DFT results

CuGa5Se8 (P-42m) by r2SCAN => frequency of the highest phonon mode 286 1/cm, phonon band center 158 1/cm, Debye temperature ΘD based on the mean phonon frequency ⟨ω⟩ 303 K, largest phonon band gap 8 1/cm, ZPE 29.4 meV per atom, specific heat cv at 298 K 0.316 J/g·K
Tl2Sr3I8 (C2/m) by r²SCAN+rVV10 => frequency of the highest phonon mode 159 1/cm, highest longitudinal-optic mode frequency at the Brillouin zone centre 158 1/cm, phonon band center 69 1/cm, Debye temperature ΘD based on the mean phonon frequency ⟨ω⟩ 132 K, largest phonon band gap 21 1/cm, ZPE 12.8 meV per atom
BeGeAsP (I212121) by r2SCAN => frequency of the highest phonon mode 581 1/cm, highest longitudinal-optic mode frequency at the Brillouin zone centre 581 1/cm, phonon band center 300 1/cm, Debye temperature ΘD based on the mean phonon frequency ⟨ω⟩ 575 K, largest phonon band gap 114 1/cm, ZPE 55.7 meV per atom
Ba3In2(PO4)4 (P21/c) by r2SCAN => frequency of the highest phonon mode 1131 1/cm, highest longitudinal-optic mode frequency at the Brillouin zone centre 1131 1/cm, phonon band center 443 1/cm, Debye temperature ΘD based on the mean phonon frequency ⟨ω⟩ 850 K, largest phonon band gap 301 1/cm, ZPE 82.4 meV per atom